## trigonal Sc3BN (space group #164)
r²SCAN results
formation energy from the elements: -1.1 eV per atom